First-principles data

MgGeN₂ (space group No. 160)
functional: PBEsol
volumetric mass density: 4.332 g/cc
mean nearest-neighbour distance: 1.877 angstrom
cell parameter a: 3.199 angstrom
c lattice constant: 16.21 angstrom
mean distance d_avg of the 4 nearest atoms from the Mg site: 2.030 angstrom
observed: MgGeN2 (Pna21): density = 4.41 g/cm³ (X-ray density, X-ray powder diffraction)